Simulation summary

r2SCAN run on Cu-Au-Zn compound CuAu8Zn2 (C2/m, no. 12) finished: minimum Au–Zn interatomic distance = 2.69 angstrom, minimum Cu–Au interatomic distance = 2.71 angstrom
r2SCAN run on La-Ga compound La2Ga3 (Cmce, no. 64) finished: shortest Ga–Ga distance = 2.68 angstrom, minimum La–Ga interatomic distance = 3.19 angstrom
r2SCAN run on Ni-Pt-Zn compound NiPt2Zn3 (P4/mmm, no. 123) finished: minimum Ni–Zn interatomic distance = 2.49 angstrom, minimum Pt–Zn interatomic distance = 2.65 angstrom
r²SCAN+rVV10 run on Tl4PoSe4 (C2/m, no. 12) finished: minimum Po–Se interatomic distance = 2.86 angstrom, minimum Tl–Se interatomic distance = 3.00 angstrom
r2SCAN run on Nb2Pd8Ga (Immm) finished: minimum Pd–Ga interatomic distance = 2.38 angstrom, shortest Pd–Pd distance = 2.68 angstrom, minimum Nb–Pd interatomic distance = 2.72 angstrom
r2SCAN run on HgPdP2O7 (C2/c, no. 15) finished: minimum P–O interatomic distance = 1.52 angstrom, minimum Pd–O interatomic distance = 2.00 angstrom, minimum Hg–O interatomic distance = 2.06 angstrom
r²SCAN+rVV10 run on C26H28CoN4O12 (P-1) finished: minimum H–O interatomic distance = 0.98 angstrom, minimum H–C interatomic distance = 1.08 angstrom, minimum C–O interatomic distance = 1.24 angstrom, minimum N–C interatomic distance = 1.32 angstrom, shortest C–C distance = 1.37 angstrom, minimum N–Co interatomic distance = 2.07 angstrom
r²SCAN+rVV10 run on Li2TeO3 (C2/c, no. 15) finished: minimum Te–O interatomic distance = 1.86 angstrom, minimum Li–O interatomic distance = 1.92 angstrom